Calculated properties

- LaY5NiCuGe4 (P2/c, monoclinic), (010) surface plane: RPBE RPBE E_ads(N2, molecular) -1.33 eV